r2SCAN shifted to the HSE06 gap with spin–orbit coupling predicts that Na2Pa2O5Cl2 [I4/mmm] has a RI at 589 nm (polarization ⊥ c) of 1.84 and a c-axis refractive index at 589 nm of 1.82.

r2SCAN gives rhombohedral F12 Ru1 Tl2 Zn3 [R-3m, No. 166] a magnitude of m$_s$(Ru) with SOC of 1.19 μB and a net μ$_{spin}$ (SOC) of 1.99 μB per formula unit.